DFT results

compound; space group; system; theory; remark; result
tetragonal Ge3 Ti5; I4/mcm, no. 140; -; DFT (r2SCAN); -; bulk modulus B 133 GPa
orthorhombic C3 Eu1 Na3 O9; Ama2, no. 40; -; DFT (r2SCAN); -; "E_above_hull 0.0 meV atom⁻¹; cohesive energy 5.41 eV per atom; ρ 3.41 g/cm^3"
orthorhombic Mg1 Mn1 Se2; Pna2_1, no. 33; -; r2SCAN+rVV10; -; "spontaneous polarization Ps 52.3 μC/cm2; switching energy barrier ΔE (upper limit) 53.9 meV atom⁻¹; upper bound on the polar well depth 4.1 meV atom⁻¹; upper bound on the theoretical polarization switching field 22.9 MV/cm; excess energy of the non-polar reference phase over the polar crystal 50.8 meV atom⁻¹"
orthorhombic Cu1 S1 Sc1 Se2 Sr1; Cmcm, no. 63; -; DFT (r2SCAN); -; "electronic part of the relative permittivity (εel) 7.57; ionic permittivity 10.4; n 2.75; birefringence 0.243; electronic zero-frequency reflectivity R(0) 0.218; optical polarizability 21.2 Å³ per formula unit"
rhombohedral K1 Lu1 Se2; R-3m, no. 166; -; r2SCAN+rVV10; -; "E_above_hull 0.0 meV atom⁻¹; cohesive energy 4.72 eV per atom; ρ 5.65 g/cm^3"
SiYSrAlOx glass (Si:Y:Sr:Al = 79:8:7:6); -; -; DFT (r2SCAN); a learned potential made the glass; energy of formation -3.007 eV per atom
rhombohedral Hf2 Ru3 Sb2; R3m, no. 160; holes; r2SCAN+SOC; The undoped crystal's own electrons and holes change the coefficient by 10 μV/K or more up to 10¹⁸ per cm³ at 600 K and up to 10¹⁹ at 900 K, and the second set's often at heavier doping and lower temperature too. Those values hang on the gap, and on giving electrons and holes the same relaxation time. HSE06 gives these bands a gap of 1.05 eV; "thermopower S with 1e+18 carriers/cm³ at 900 K 341 μV/K; thermopower S with 1e+19 carriers/cm³ at 900 K 358 μV/K; thermopower S with 1e+20 carriers/cm³ at 900 K 239 μV/K; thermopower S with 1e+21 carriers/cm³ at 900 K 90 μV/K"
orthorhombic Al1 Pd1 Ru1 Sc1; Pmmm, no. 47; Ru-99 Moessbauer spectrometry; DFT (r2SCAN); -; "ruthenium isomer shift referenced to metallic ruthenium -0.40 mm/s; eQV_zz(Ru) 0.59 mm/s; main component Vzz of the EFG tensor at Ru 7.59 ×10²¹ V/m²; ηQ(Ru) 0.27"
Lu2Ru1.5Sn0.5O7; Fd-3m, no. 227; random-alloy phase; DFT (r2SCAN); -; "average ruthenium–oxygen nearest-neighbour (NN) separation 1.99 angstrom; average tin–oxygen nearest-neighbour (NN) separation 2.04 angstrom"
tetragonal Cu2 Hf1 O4; I4_1/a, no. 88; -; r2SCAN+rVV10; -; formation enthalpy -2.08 eV per atom
β-cobalt monoaluminide; -; +2.4% [110]/[001] shear strain; DFT (r2SCAN); -; "average nearest-neighbor distance ⟨dNN⟩ 2.417 angstrom; smallest first-neighbour distance of aluminum 2.417 angstrom; largest Al–ligand distance in the first coordination shell 2.473 angstrom"
rhombohedral In1 Ni2 O6 Sb1; R3, no. 146; T/K = 600; r2SCAN+U; -; "lattice thermal conductivity (kL) 6.0 W/m·K; isotopically pure lattice thermal conductivity 6.1 W/m·K; lattice thermal conductivity at a grain size of 100 nm 4.0 W/m·K; lattice heat diffusivity 1.7 mm²/s; volumetric heat capacity at constant volume 3.46 MJ/(m³ K); heat-capacity-weighted mean anharmonic linewidth relative to frequency (%) 3.0"
R-3m CaCN2(11-20) on P-3m1 ZrS2(0001); -; -; r2SCAN+rVV10; -; "work per unit area to separate the interface into two free surfaces 0.35 J/m2; shortest interatomic distance across the interface 2.94 angstrom; interface dipole Δ -0.70 eV"
hexagonal Hf3 Sb3 Ti2; P6_3/mcm, no. 193; (10-11) face; DFT (r2SCAN); -; E_surf 1.30 J/m2
Hf2ZrZn; P2/m; -; DFT (r2SCAN); -; calculated band gap with SOC 0.00 eV
orthorhombic Bi2 Nb1 Rh2 Y1; Pmn2_1, no. 31; T/K = 600; DFT (r2SCAN); -; "50% quantile of the κL-weighted phonon frequency distribution 44 1/cm; 90% quantile of the κL-weighted phonon frequency distribution 85 1/cm"
monoclinic Ac1 Cs1 O8 S2; P2_1/m, no. 11; -; DFT (r2SCAN); -; V/N 16.5 A^3/atom
Ba3GdRu2O9; P63/mmc; -; PBEsol+DMFT at 600 K; -; spectral weight on magnetic ions normalised to the total at the poorer edge of the DMFT energy gap, assigned 0 if there is no gap or a broad band sets it 0.00 %
ScFeGe; P-62m; (11-20) surface; DFT (r2SCAN); -; E_surf 1.63 J/m2
Sc4SiC2Bi; P-6m2; -; DFT (r2SCAN); -; "absorption cross section per unit volume of a small sphere in water from 400 to 700 nm 18 μm²/μm³; absorption cross section per unit volume of a small sphere in water from 700 to 1350 nm 5.1 μm²/μm³"
tetragonal Au1 Fe2 Ni3; P4/mmm, no. 123; -; DFT (r2SCAN); doubtful: it relaxed to a cell whose proportions differ from the given one's by over 8%; V/N 12.3 A^3/atom
monoclinic Co3 Pt1; C2/m, no. 12; -; DFT (r2SCAN); -; "bare intraband plasma frequency ħω_p 6.47 eV; smallest principal value of unscreened ħω_p 6.08 eV; plasmonic figure of merit −ε′/ε″ at 633 nm 0.50; absorptance averaged over the solar spectrum in the opaque limit 29 %; fraction of daylight transmitted by a 10-nm-thick film 19 %; width of the hyperbolic region 0.00 eV"
hexagonal magnesium telluride; P6_3/m, no. 176; -; r2SCAN+rVV10; -; "effective mass of holes in the a–b plane 3.8 mₑ; hole effective mass along the c axis 0.54 mₑ"
In0.8125Al0.1875As/In0.25Al0.75As0.25Sb0.75 heterojunction, pseudomorphic on In0.25Al0.75As0.25Sb0.75(001); -; -; HSE06+SOC; -; "electron barrier from In0.8125Al0.1875As into In0.25Al0.75As0.25Sb0.75 1.14 eV; hole barrier from In0.8125Al0.1875As into In0.25Al0.75As0.25Sb0.75 -0.207 eV; calculated band gap Eg of In0.8125Al0.1875As 0.502 eV; calculated band gap Eg of In0.25Al0.75As0.25Sb0.75 1.44 eV"